First-principles data

When Ge3S5Se (space group Cm) (+2% biaxial strain in the (001) plane) is calculated with rVV10, the volume is 21 Å³ per atom.
We ran DFT (r2SCAN) on ordered YIn0.8Al0.2 (space group No. 123) and found that its volume is 26 Å³ per atom.